Computed values

## LuHBrI (No. 186)
HSE06+D3 results
unit cell volume (Z = 2): 189.9 Å³
volume per atom: 23.74 Å³